compound, space group, theory, remark, result
SrCo3B, Imma, HISS, doubtful: it relaxed to a cell whose proportions differ from the given one's by over 8%, conventional cell volume (20 atoms) 344.2 Å³
ZnSnBi2, "I-42d, tetragonal", r²SCAN, -, unit cell volume (Z = 4) 555.8 Å³
W3Al4, I4/mmm, TM, -, volume of the conventional unit cell (14 atoms) 212.1 Å³
manganese gallium nitride, "Pm-3m, cubic", r²SCAN, doubtful, unit cell volume (5 atoms) 64.25 Å³
Ba2ScMoO6, "I4/mmm, tetragonal", r2SCAN+U, -, unit cell volume 275.6 Å³; number of formula units Z 2
LaGdS3, Pnma, r²SCAN, -, volume of the conventional unit cell (Z = 4) 476.0 Å³
W2NbVO8, "Cmm2, orthorhombic", AM05, doubtful, unit cell volume 262.5 Å³; number of atoms in the cell 24; volume per atom 10.94 Å³
KNa2Au3P2, R-3m, HSE, -, unit cell volume (hexagonal axes) 571.9 Å³; number of atoms in the cell 24; volume per atom 23.83 Å³
Rb3AuBr2, Immm, GGA-PBEsol, -, unit cell volume (12 atoms) 483.8 Å³
mercury chromium sulfide, "Fd-3m, cubic", RPBE, -, conventional cell volume 1142 Å³; number of atoms in the cell 56
ZnSiO2, "P1, triclinic", r²SCAN, -, volume of the unit cell (Z = 20) 1209 Å³; volume per atom 15.11 Å³
Ba5Ga5Sb, "P-6m2, hexagonal", r²SCAN, -, unit-cell volume 339.9 Å³; number of atoms in the cell 11; volume per atom 30.90 Å³
SnGePt2O8, "Immm, orthorhombic", AM05, -, conventional cell volume (24 atoms) 264.4 Å³
TiNbO4, "I-4m2, tetragonal", HSE, -, unit cell volume 149.2 Å³; number of formula units Z 2
NaLiTe, "Pnma, orthorhombic", GGA-PBEsol, -, unit-cell volume 287.4 Å³; number of formula units Z 4; volume per atom 23.95 Å³
MgCdS2, "P-4m2, tetragonal", mBEEF, -, cell volume V 96.45 Å³; number of formula units Z 1
ZrSe, "P4/nmm, tetragonal", r2SCAN+D3(BJ), -, volume of the unit cell 80.83 Å³; number of atoms in the cell 4
La2TiFeO6, "P4/mmm, tetragonal", GGA-PBEsol, -, conventional cell volume 114.3 Å³; number of atoms in the cell 10
PtCo2Al6, "Immm, orthorhombic", GGA-PBEsol, -, cell volume (18 atoms) 280.4 Å³; volume per atom 15.58 Å³
WHfMo2S8, "P-6m2, hexagonal", vdW-DF-cx, -, volume of the conventional unit cell 222.5 Å³; number of formula units Z 1; volume per atom 18.54 Å³
LiYTe2, P-3m1, r²SCAN, -, volume of the unit cell (Z = 1) 115.8 Å³; volume per atom 28.96 Å³
Li4CdN2, "R-3m, rhombohedral", LDA, -, "unit cell volume (hexagonal axes, 21 atoms) 216.4 Å³"
NiFeHfO5, "Pmmn, orthorhombic", r2SCAN+U, -, unit cell volume (Z = 2) 170.4 Å³
Mn2Ir5Rh5, "Pmmm, orthorhombic", GGA-PBEsol, -, volume of the unit cell 161.7 Å³; number of formula units Z 1